Simulation summary

- CdP$_{2}$ [Pa$\bar{3}$, no. 205]: PBE volume of the unit cell (Z = 4) 260.8 Å³
- LiBC [P6$_{3}$/mmc, no. 194]: r²SCAN volume of the unit cell 45.54 Å³, number of formula units Z 2